Calculated properties

## Ni2RhGa3 in #123
r2SCAN results
energy above the ground-state hull: 41 meV per atom
atomization energy per atom: 4.35 eV per atom
DOS(EF): 0.34 per eV per atom
band value of the electronic specific heat coefficient: 4.74 mJ/(mol K²)
ρ_calc: 9.53 g cm⁻³

## LaBiSb2 in #123
r2SCAN+rVV10 results
energy above the ground-state hull: 110 meV per atom
atomization energy per atom: 3.76 eV per atom
DOS(EF): 0.55 per eV per atom
band value of the electronic specific heat coefficient: 5.20 mJ/(mol K²)
ρ_calc: 8.45 g cm⁻³
ΔEf with SOC: -0.664 eV per atom

## Y2CuB2 in #65
r2SCAN results
energy above the ground-state hull: 87 meV per atom
atomization energy per atom: 5.29 eV per atom
DOS(EF): 0.63 per eV per atom
band value of the electronic specific heat coefficient: 7.45 mJ/(mol K²)
ρ_calc: 5.44 g cm⁻³

## Ca2Ir3Sn5 in #36
r2SCAN results
energy above the ground-state hull: 35 meV per atom
atomization energy per atom: 4.72 eV per atom
DOS(EF): 0.52 per eV per atom
band value of the electronic specific heat coefficient: 12.2 mJ/(mol K²)
ρ_calc: 9.75 g cm⁻³
ΔEf with SOC: -0.522 eV per atom

## Y6Co2Bi in #71
r2SCAN results
energy above the ground-state hull: 59 meV per atom
atomization energy per atom: 4.32 eV per atom
DOS(EF): 0.55 per eV per atom
band value of the electronic specific heat coefficient: 11.61 mJ/(mol K²)
ρ_calc: 6.04 g cm⁻³
ΔEf with SOC: -0.260 eV per atom

## TiTa2Ir9 in #123
r2SCAN results
energy above the ground-state hull: 0.0 meV per atom
atomization energy per atom: 7.83 eV per atom
DOS(EF): 0.41 per eV per atom
band value of the electronic specific heat coefficient: 11.5 mJ/(mol K²)
ρ_calc: 20.23 g cm⁻³
ΔEf with SOC: -0.764 eV per atom

## FeCo6Zn in #187
r2SCAN results
energy above the ground-state hull: 138 meV per atom
atomization energy per atom: 4.24 eV per atom
DOS(EF): 0.87 per eV per atom
band value of the electronic specific heat coefficient: 16.32 mJ/(mol K²)
ρ_calc: 8.86 g cm⁻³

## Fe14CoAl in #65
r2SCAN results
energy above the ground-state hull: 11 meV per atom
atomization energy per atom: 4.68 eV per atom
DOS(EF): 0.48 per eV per atom
band value of the electronic specific heat coefficient: 18.1 mJ/(mol K²)
ρ_calc: 7.65 g cm⁻³

## Zr5NiSn3 in P63/mcm
r2SCAN results
energy above the ground-state hull: 27 meV per atom
atomization energy per atom: 5.38 eV per atom
DOS(EF): 0.89 per eV per atom
band value of the electronic specific heat coefficient: 18.81 mJ/(mol K²)
ρ_calc: 7.64 g cm⁻³
ΔEf with SOC: -0.617 eV per atom

## Cu6Se2S in C2/m
r2SCAN results
energy above the ground-state hull: 86 meV per atom
atomization energy per atom: 3.58 eV per atom
DOS(EF): 0.11 per eV per atom
band value of the electronic specific heat coefficient: 2.34 mJ/(mol K²)
ρ_calc: 6.11 g cm⁻³

## Pd8In2Sn in #71
r2SCAN results
energy above the ground-state hull: 58 meV per atom
atomization energy per atom: 4.18 eV per atom
DOS(EF): 0.32 per eV per atom
band value of the electronic specific heat coefficient: 8.2 mJ/(mol K²)
ρ_calc: 10.7 g cm⁻³
ΔEf with SOC: -0.457 eV per atom

## Sr2IrSn2 in C2/m
r2SCAN results
energy above the ground-state hull: 29 meV per atom
atomization energy per atom: 4.10 eV per atom
DOS(EF): 0.58 per eV per atom
band value of the electronic specific heat coefficient: 6.90 mJ/(mol K²)
ρ_calc: 7.02 g cm⁻³
ΔEf with SOC: -0.644 eV per atom

## Nb9Mo in P21/m
r2SCAN results
energy above the ground-state hull: 5 meV per atom
atomization energy per atom: 6.38 eV per atom
DOS(EF): 1.26 per eV per atom
band value of the electronic specific heat coefficient: 29.7 mJ/(mol K²)
ρ_calc: 8.72 g cm⁻³
experiment: Nb0.9Mo0.1 (alloy, bcc, Im-3m): Sommerfeld coefficient = 5.76 mJ/(mol K²)

## Ta3Al2 in #213
r2SCAN results
energy above the ground-state hull: 8 meV per atom
atomization energy per atom: 6.51 eV per atom
DOS(EF): 0.60 per eV per atom
band value of the electronic specific heat coefficient: 7.05 mJ/(mol K²)
ρ_calc: 11.84 g cm⁻³
ΔEf with SOC: -0.312 eV per atom

## C28H14I2N4S12 in #2
r2SCAN+rVV10 results
energy above the ground-state hull: 378 meV per atom
atomization energy per atom: 4.90 eV per atom
DOS(EF): 0.12 per eV per atom
band value of the electronic specific heat coefficient: 17.4 mJ/(mol K²)
ρ_calc: 2.11 g cm⁻³
ΔEf with SOC: 0.222 eV per atom

## Ta6Mo in #139
r2SCAN results
energy above the ground-state hull: 16 meV per atom
atomization energy per atom: 7.68 eV per atom
DOS(EF): 1.11 per eV per atom
band value of the electronic specific heat coefficient: 18.41 mJ/(mol K²)
ρ_calc: 15.88 g cm⁻³
ΔEf with SOC: -0.062 eV per atom

## PuMnGe in #194
r2SCAN results
energy above the ground-state hull: 0.0 meV per atom
atomization energy per atom: 4.00 eV per atom
DOS(EF): 1.37 per eV per atom
band value of the electronic specific heat coefficient: 9.66 mJ/(mol K²)
ρ_calc: 10.54 g cm⁻³
ΔEf with SOC: -0.551 eV per atom

## MgIr2Al in #123
r2SCAN results
energy above the ground-state hull: 2 meV per atom
atomization energy per atom: 5.66 eV per atom
DOS(EF): 0.23 per eV per atom
band value of the electronic specific heat coefficient: 2.16 mJ/(mol K²)
ρ_calc: 12.91 g cm⁻³
ΔEf with SOC: -0.739 eV per atom

## HfTi5C3 in #12
r2SCAN results
energy above the ground-state hull: 55 meV per atom
atomization energy per atom: 6.55 eV per atom
DOS(EF): 0.60 per eV per atom
band value of the electronic specific heat coefficient: 12.78 mJ/(mol K²)
ρ_calc: 6.11 g cm⁻³
ΔEf with SOC: -0.704 eV per atom

## Pd8CuAu3 in #1
r2SCAN results
energy above the ground-state hull: 18 meV per atom
atomization energy per atom: 3.97 eV per atom
DOS(EF): 1.07 per eV per atom
band value of the electronic specific heat coefficient: 30.4 mJ/(mol K²)
ρ_calc: 13.6 g cm⁻³
ΔEf with SOC: -0.066 eV per atom

## CaRh6P4 in #187
r2SCAN results
energy above the ground-state hull: 41 meV per atom
atomization energy per atom: 5.31 eV per atom
DOS(EF): 0.47 per eV per atom
band value of the electronic specific heat coefficient: 12.3 mJ/(mol K²)
ρ_calc: 8.37 g cm⁻³

## Sc2WFe5B2 in #127
r2SCAN results
energy above the ground-state hull: 198 meV per atom
atomization energy per atom: 5.30 eV per atom
DOS(EF): 0.81 per eV per atom
band value of the electronic specific heat coefficient: 19.1 mJ/(mol K²)
ρ_calc: 7.80 g cm⁻³
ΔEf with SOC: -0.125 eV per atom

## Y2TiPt4Ga3 in #115
r2SCAN results
energy above the ground-state hull: 54 meV per atom
atomization energy per atom: 5.47 eV per atom
DOS(EF): 0.68 per eV per atom
band value of the electronic specific heat coefficient: 16.0 mJ/(mol K²)
ρ_calc: 10.97 g cm⁻³
ΔEf with SOC: -1.041 eV per atom

## LaSn2Bi in #123
r2SCAN+rVV10 results
energy above the ground-state hull: 58 meV per atom
atomization energy per atom: 4.02 eV per atom
DOS(EF): 0.58 per eV per atom
band value of the electronic specific heat coefficient: 5.52 mJ/(mol K²)
ρ_calc: 8.51 g cm⁻³
ΔEf with SOC: -0.595 eV per atom